TaPd (#129) (at 600 K) was studied in r²SCAN, where its upper cut-off frequency enclosing 50% of the integrated spectral thermal conductivity κ(ω) equals 98 cm^-1 and its upper cut-off frequency enclosing 90% of the integrated spectral thermal conductivity κ(ω) equals 154 cm^-1.
PbNi(SeO<sub>3</sub>)<sub>2</sub> (#36) (at 300 K) was studied in r2SCAN+U, where its upper cut-off frequency enclosing 50% of the integrated spectral thermal conductivity κ(ω) equals 44 cm^-1 and its upper cut-off frequency enclosing 90% of the integrated spectral thermal conductivity κ(ω) equals 224 cm^-1.
pyrite PtN<sub>2</sub> (at 600 K) was studied in r²SCAN, where its upper cut-off frequency enclosing 50% of the integrated spectral thermal conductivity κ(ω) equals 121 cm^-1 and its upper cut-off frequency enclosing 90% of the integrated spectral thermal conductivity κ(ω) equals 221 cm^-1.
Within r²SCAN, RuAsP (Pmn21) (at 600 K) is found to have an upper cut-off frequency enclosing 50% of the integrated spectral thermal conductivity κ(ω) of 108 cm^-1 and an upper cut-off frequency enclosing 90% of the integrated spectral thermal conductivity κ(ω) of 207 cm^-1.
ZnMoN<sub>2</sub> (#186) (at 300 K) was studied in r²SCAN, where its upper cut-off frequency enclosing 50% of the integrated spectral thermal conductivity κ(ω) equals 148 cm^-1 and its upper cut-off frequency enclosing 90% of the integrated spectral thermal conductivity κ(ω) equals 265 cm^-1.
BaSi(BO3)2 (R-3) (at 300 K) was studied in r²SCAN, where its upper cut-off frequency enclosing 50% of the integrated spectral thermal conductivity κ(ω) equals 89 cm^-1 and its upper cut-off frequency enclosing 90% of the integrated spectral thermal conductivity κ(ω) equals 402 cm^-1.
Ba<sub>3</sub>Y<sub>2</sub>Cu<sub>2</sub>PtO<sub>10</sub> (#12) (at 300 K) was studied in r²SCAN, where its upper cut-off frequency enclosing 50% of the integrated spectral thermal conductivity κ(ω) equals 54 cm^-1 and its upper cut-off frequency enclosing 90% of the integrated spectral thermal conductivity κ(ω) equals 199 cm^-1.
Gd<sub>3</sub>WO<sub>6</sub>Cl<sub>3</sub> (#176) (at 600 K) was studied in r²SCAN, where its upper cut-off frequency enclosing 50% of the integrated spectral thermal conductivity κ(ω) equals 51 cm^-1 and its upper cut-off frequency enclosing 90% of the integrated spectral thermal conductivity κ(ω) equals 419 cm^-1.